First-principles data

With SevenNet-0 (machine-learned potential), we obtain for TaRuCoPt in Pmmm, no. 47 a volume of the conventional unit cell of 57.55 Å³ and a number of atoms in the cell of 4. Calculations on BaTiO3 in P21/c with r2SCAN meta-GGA yield a volume of the conventional unit cell of 259.6 Å³ and a number of atoms in the cell of 20. Calculations on SnPb2CGe2 in P3m1, no. 156 with PET-OMat-S (machine-learned potential) yield a volume of the conventional unit cell (Z = 1) of 158.5 Å³. With GGA-PBE, we obtain for TlNbO4 in Cmmm, no. 65 a volume of the conventional unit cell of 166.2 Å³ and a number of formula units Z of 2. With r2SCAN+rVV10, we obtain for AgRuO(PO4) in Pmc21, no. 26 a volume of the conventional unit cell (Z = 4) of 368.0 Å³. With r2SCAN meta-GGA, we obtain for CdIn2SnAs4 in I-42m a volume of the conventional unit cell (Z = 2) of 454.9 Å³. Calculations on PbCuF4 in C2/c, no. 15 with r2SCAN+rVV10 yield a volume of the conventional unit cell of 333.6 Å³ and a number of atoms in the cell of 24. With SevenNet-0 (machine-learned potential), we obtain for rutile HfO2 in P42/mnm a volume of the conventional unit cell of 76.31 Å³, a number of atoms in the cell of 6 and a volume per atom of 12.72 Å³.